Simulation summary

Pt7Co4 (P-1)
functional: TM
remark: doubtful: the average over energy may be far from the value at the Fermi level itself, and can even change the other way
density of states within about 0.4 eV of the Fermi level: 0.983 states/eV per atom

trigonal Mn<sub>3</sub>CoPd<sub>2</sub> (No. 164)
functional: r2SCAN meta-GGA
net moment: 2.35 μB per atom

monoclinic Na<sub>2</sub>Au<sub>3</sub>Si<sub>2</sub> (No. 12)
functional: r2SCAN meta-GGA
interband ε2 (0.5 eV): 8.7
interband ε2 (0.75 eV): 27
interband ε2 (1 eV): 27
interband ε2 (1.25 eV): 20
interband ε2 (1.5 eV): 18
interband ε2 (2 eV): 14

triclinic W<sub>2</sub>O<sub>2</sub>(PO<sub>4</sub>)(P<sub>2</sub>O<sub>7</sub>) (No. 2), (01-1) facet, top layer O, then O (out of 3 O), WOP, O, 2 O (out of 3 O) and O
functional: r²SCAN+U
surface energy: 0.58 J/m²

rhombohedral (As<sub>2</sub>)(S<sub>6</sub>)<sub>2</sub>(As<sub>4</sub>O<sub>6</sub>)<sub>2</sub> (No. 166), (01-12) facet
functional: r²SCAN+rVV10
surface energy: 0.15 J/m²

CaErTe2 (R-3m)
functional: anisotropic Eliashberg theory in r²SCAN
superconducting temperature by anisotropic Eliashberg theory in r2SCAN: 0.0 K

Ni6ZnAl8 (R-3)
functional: r2SCAN meta-GGA
unscreened plasma energy of free electrons: 5.09 eV
least unscreened plasma energy over polarisations: 4.37 eV
lowest plasmon: 17.11 eV
sunlight absorbed by an opaque piece: 44 %
daylight through a 10 nm film: 32 %
width of hyperbolic range: 0.00 eV

tetragonal BaMgAsBr (No. 129), +2% biaxial strain in the (110) plane
functional: r2SCAN meta-GGA
theoretical band gap: 1.66 eV

tetragonal TlBa<sub>2</sub>Nb<sub>3</sub>O<sub>10</sub> (No. 123)
functional: r²SCAN shifted to the HSE06 gap
onset of direct absorption at 1 per μm: 3.81 eV
theoretical onset above band gap: 0.99 eV
onset of direct absorption at 10 per μm: 4.88 eV
direct absorption at 589 nm: 0.00 per μm
efficiency of an ideal solar cell 0.5 μm thick by direct absorption: 0.2 %

Mg2Ge (P4/nmm)
functional: HSE06 hybrid DFT
theoretical band gap: 0.00 eV
experimental value: Mg2Ge (CaF2 type, Fm-3m): band gap = 0.57 eV (indirect, optical)

tetragonal MnPd<sub>9</sub>Cu<sub>2</sub> (No. 123)
functional: r2SCAN meta-GGA
shear modulus: 54.1 GPa
Young's modulus: 147 GPa
Poisson ratio: 0.36
density: 11 g/cm³
hydrostatic bulk modulus: 172 GPa
universal anisotropy index: 1.4

Sr3La2Sb4 (R3)
functional: r2SCAN meta-GGA
density: 5.32 g/cm³
energy above competing phases: 65 meV/atom
cohesive energy: 3.94 eV/atom

BaSrTa2O7 (Immm), (011) surface, ending in half a plane of Sr over 2 O
functional: r2SCAN meta-GGA
filled surface states above valence top: 0.75 eV
empty surface states below conduction bottom: 0.13 eV
tensile surface stress averaged over directions: 0.3 N/m

orthorhombic Cs<sub>2</sub>GaTiI<sub>6</sub> (No. 71)
functional: r²SCAN+U+rVV10
electron mass (along a): 1.4 m_e
electron mass (along b): 10 m_e
electron mass (along c): 13 m_e

a-Zr–Mo (51 at.% Zr and 49 at.% Mo)
functional: r2SCAN meta-GGA
remark: a learned potential made the glass
harmonic heat capacity (100 K): 0.186 J/(g K)
harmonic heat capacity (150 K): 0.225 J/(g K)
harmonic heat capacity (200 K): 0.242 J/(g K)
harmonic heat capacity (250 K): 0.250 J/(g K)
harmonic heat capacity (300 K): 0.255 J/(g K)
harmonic heat capacity (400 K): 0.260 J/(g K)

triclinic NaH<sub>2</sub>S<sub>3</sub> (No. 1)
functional: r²SCAN+rVV10
hole self-trapping energy: 0.51 eV
depth of the self-trapped hole's level: 1.35 eV